Computed values

r²SCAN predicts that intermetallic RhPd2 (P-3m1, no. 164) (face: (0 0 1)) (remark: on (0001)) has a potential of zero charge in r2SCAN of 0.24 V and a double layer's capacitance in r2SCAN of 15.3 μF/cm².